Formula & Space group & Method & Result \\
\hline
HgCdMgSe$_{3}$ & Cm & r²SCAN & unit cell volume 338.0 Å³; number of formula units Z 2; volume per atom 28.16 Å³ \\
Sr$_{2}$CdGe$_{3}$P$_{6}$O$_{24}$ & Cm & r2SCANh & unit cell volume (Z = 2) 861.8 Å³ \\